MoRu2Ir2Al4 (P3m1) by CHGNet 0.3.0 (machine-learned potential) -> unit cell volume (Z = 1) 156.3 Å³